{"formula": "Ga2SSi", "sg": "I-42d", "case": "+1% [100] uniaxial strain", "xc": "DD-RSH-CAM", "calculated smallest direct gap [eV]": 2.201}
{"formula": "CaCO3-IIIb", "sg": "P-1", "case": "(010) surface, 12.1 Å film", "xc": "HISS", "calculated smallest direct gap [eV]": 7.297}
{"formula": "Ag2AlH5", "sg": "P4/mmm", "case": "cell parameters taken from Na2AlH5", "xc": "optB88-vdW", "remark": "doubtful: the gap is so narrow that the bands may be crossed or inverted", "calculated smallest direct gap [eV]": 0.030}
{"formula": "HfS7Se3Sn4", "sg": "P3m1", "xc": "r2SCAN+rVV10", "calculated smallest direct gap [eV]": 1.582}
{"formula": "4H-tin(IV) sulfide", "sg": "P63mc", "case": "shear strain of +0.75% between the [1-100] and [11-20] directions", "xc": "HISS+SOC", "calculated smallest direct gap [eV]": 2.832, "experimental value": "unstrained SnS2 (CdI2 type, P-3m1): smallest direct gap = 2.88 eV (single crystal, forbidden direct transitions, optical absorption)"}
{"formula": "I2Sr2Te", "sg": "P-3m1", "case": "+2% biaxial strain parallel to (0001), zero out-of-plane strain", "xc": "MS1", "calculated smallest direct gap [eV]": 3.850}
{"formula": "AlGa2N2P", "sg": "Imm2", "case": "(100)-oriented surface, 6.8 Å thick film", "xc": "GAM", "calculated smallest direct gap [eV]": 1.987}
{"formula": "CaMg2P2", "sg": "P-3m1", "xc": "MVS", "calculated smallest direct gap [eV]": 3.007}
{"formula": "PbAt2", "case": "sheet, two layers, parallel, At over a deeper At", "xc": "LDA", "calculated smallest direct gap [eV]": 1.836}
{"formula": "YAP (yttrium orthoaluminate)", "xc": "PBEsol", "calculated smallest direct gap [eV]": 5.683}
{"formula": "Li2MgN2Zn", "sg": "R3m", "xc": "CAM-B3LYP", "calculated smallest direct gap [eV]": 5.780}
{"formula": "orthorhombic perovskite barium titanium oxide", "case": "shear strain of +3.6% between the [001] and [010] directions", "xc": "r2SCAN", "calculated smallest direct gap [eV]": 2.898, "experimental value": "unstrained BaTiO3 (P4mm): smallest direct gap = 3.05 eV (298 K, optical absorption)"}
{"formula": "GeRhV", "sg": "F-43m", "xc": "HSE06", "calculated smallest direct gap [eV]": 1.834}
{"formula": "Ca2O8Sn3", "sg": "C2/m", "xc": "HSE06", "calculated smallest direct gap [eV]": 4.602}
{"formula": "α-BaO8P2Zr", "xc": "HSE06", "calculated smallest direct gap [eV]": 6.252}
{"formula": "GaO8Pb4Ta", "sg": "Cmmm", "case": "P = 6 GPa", "xc": "r2SCAN", "calculated smallest direct gap [eV]": 2.090}